First-principles data

Within r2SCAN+rVV10, Cs2Gd2Se3S [P3m1] is found to have a distance to the next valence band of its spin of 0.00 eV.
NaAgSe [P4/nmm] was studied in r2SCAN shifted to the HSE06 gap, where its calculated onset above band gap equals 0.03 eV, its onset of direct absorption at 10 per μm equals 2.53 eV, its direct absorption at 589 nm equals 6.8 per μm and its efficiency of an ideal solar cell 0.5 μm thick by direct absorption equals 29.2 %.
The (110) surface of AuGa2 [Fm-3m] (ending in AuGa2 over AuGa2) was studied in DFT (r2SCAN), where its work function equals 4.60 eV.
Within r2SCAN+U+rVV10, CsFe2PdCl8 [C2/m] is found to have a field gradient Vzz (Cs) of 5.98 ×10²¹ V/m², a field gradient's asymmetry (Cs) of 0.63, a quadrupole coupling size (Cs) of 0.496 MHz, a highest NQR line (Cs) of 0.102 MHz, a field gradient Vzz (Fe) of -4.00 ×10²¹ V/m² and a field gradient's asymmetry (Fe) of 0.97.
Within DFT (r2SCAN), Pd15In4Bi [P4/mmm] is found to have a plasma frequency of 3.40 eV, a rms Fermi velocity of 3.30 ×10⁵ m/s, a resistivity times mean free path of 17.3 ×10⁻¹⁶ Ω m², a lowest plasma frequency of 2.79 eV, a highest plasma frequency of 3.67 eV and a resistivity times mean free path along best axis of 15.0 ×10⁻¹⁶ Ω m².
Within DFT (r2SCAN), Ba2Ag4Zn3In [P-4m2] is found to have a colour CIELAB (L*) of 89, a colour CIELAB (a*) of -3, a colour CIELAB (b*) of 3 and a colour CIELAB (C*) of 4.
Within r2SCAN+rVV10, K3NdSm2Te6 [C2/m] is found to have an electron mass (along b) of 0.41 m_e, an electron mass (along a) of 0.41 m_e and an electron mass (normal to the ab plane) of 0.71 m_e.
LiBSe2 [I-42d] (-1% uniaxial strain along [001]) was studied in hybrid DFT (HSE06), where its calculated band gap equals 2.79 eV.
Zr2Rh4Ir2B [I4/mmm] was studied in DFT (r2SCAN), where its nearest neighbours (Ir–B) equals 2.06 Å, its nearest neighbours (Rh–B) equals 2.07 Å and its nearest neighbours (Zr–Rh) equals 2.84 Å.
Within DFT (r2SCAN), thoreaulite (SnTa2O6) (for T = 300 K) is found to have a lattice thermal conductivity (a) of 2.7 W/(m K), a lattice thermal conductivity (b) of 2.9 W/(m K) and a lattice thermal conductivity (c) of 4.1 W/(m K).
Within r2SCAN with HSE06 band edges, a Ni5Ga3 contact to O-terminated diamond(111) (remark: this method failed its lab check) is found to have an electron barrier of 4.12 eV and a hole barrier of 1.18 eV.
Within DFT (r2SCAN), GdRh3C [Pm-3m] is found to have a field gradient Vzz (Gd) of 0.00 ×10²¹ V/m², a field gradient Vzz (Rh) of 0.08 ×10²¹ V/m², a field gradient's asymmetry (Rh) of 0.00 and a field gradient Vzz (C) of 0.00 ×10²¹ V/m².
The hydrogen interstitial in strontianite (SrCO3) [Pnma] was studied in hybrid DFT (HSE06), where its transition level above valence band (+1/-1) equals 3.65 eV and its transition level below conduction band (+1/-1) equals 2.79 eV.
SrCaAl4O8 [Imm2] was studied in r2SCAN + SOC, where its valence spin splitting equals 0.00 meV and its conduction spin splitting equals 0.00 meV.
Within r2SCAN+rVV10, Cs2NaPa3S8 [R3m] is found to have a states at Fermi level with spin-orbit coupling of 0.31 per eV per atom.
C7H3FIN [P-1] was studied in r2SCAN+rVV10, where its formation energy equals 0.00 eV per atom.
The (0001) surface plane of HfRuGe [P-62m] (terminated by Hf3Ge over Ru3Ge2 and, on the other side, terminated by Ru3Ge2 over Hf3Ge) was studied in DFT (r2SCAN), where its mean surface energy equals 2.45 J/m² and its mean tensile surface stress averaged over directions equals 1.8 N/m.
Within r2SCAN+rVV10, Au2Se [P4/nmm] is found to have a density of 10.91 g/cm³, a cohesive energy of 3.40 eV/atom and a states at Fermi level of 0.004 per eV per atom.
Rb3Li(SeO3)2 [P-3m1] was studied in DFT (r2SCAN), where its volume equals 18.6 Å³ per atom.
Within DFT (r2SCAN), AgAsS [Pnma] is found to have a rms displacement at 298 K (Ag, a) of 0.167 Å, a rms displacement at 298 K (Ag, b) of 0.213 Å, a rms displacement at 298 K (Ag, c) of 0.167 Å, a rms displacement at 298 K (As, a) of 0.118 Å, a rms displacement at 298 K (As, b) of 0.124 Å and a rms displacement at 298 K (As, c) of 0.132 Å.
ZnGeO3 [Amm2] was studied in DFT (r2SCAN), where its elastic constant (C44) equals 17.5 GPa, its elastic constant (C55) equals 39.7 GPa and its elastic constant (C66) equals 31.9 GPa.
Ca3NbO6 [Cmc2_1] was studied in r2SCAN, with HSE06's ε∞, where its largest coupling of a longitudinal thickness vibration equals 0.2 %, its largest longitudinal piezoelectric voltage coefficient equals 26.1 mV m/N, its largest harvesting figure e31,f²/ε equals 0.7 GPa and its largest coupling of a shear thickness vibration equals 1.6 %.
MoNiPt [Imm2] was studied in DFT (r2SCAN), where its formation energy equals -0.23 eV per atom.
Within DFT (r2SCAN), a neutral N vacancy in Hf3PtN [Cmcm] (N-rich) is found to have a formation energy of 4.47 eV.
Within DFT (r2SCAN), NdCrBeB3 [Cmmm] (remark: 4f moments left out) is found to have a largest atomic moment of 2.26 μB, a magnetisation of 0.00 T, a size of the spin polarisation at Fermi level of 0.00 % and a lead of parallel spins over the best other order of -254 meV per magnetic atom.
Rb3HgZn2F9 [P-3m1] was studied in hybrid DFT (HSE06), where its calculated band gap equals 4.24 eV.
The (100) surface plane of HfPtPd2 [I4/mmm] (9.9 Å thin film) was studied in DFT (LDA), where its density of states within about 0.2 eV of the Fermi level equals 0.396 states/eV per atom.
Within r2SCAN+rVV10, Ta2Cr3Si [P63/mmc] is found to have a density of 11.21 g/cm³, an energy above competing phases of 9 meV/atom, a cohesive energy of 5.76 eV/atom and a states at Fermi level of 0.31 per eV per atom.
Within r2SCAN+rVV10, Fd-3m Si(100) on Pnma Sr2Si(100) is found to have a work of separation of 2.11 J/m², a shortest distance across of 2.43 Å and an interface dipole of 2.67 eV.
Tl2HgVCl6 [I4/m] was studied in hybrid DFT (HSE06), where its calculated band gap equals 1.81 eV.
Within DFT (r2SCAN), Ca3Pd2Sn7 [Cmmm] is found to have a permittivity at 633 nm (ε1) of -5.2 and a permittivity at 633 nm (ε2) of 16.
cubic K2LiAlF6 [Fm-3m] was studied in DFT (r2SCAN) (remark: without LO-TO splitting), where its highest zone-center phonon frequency equals 572 cm⁻¹.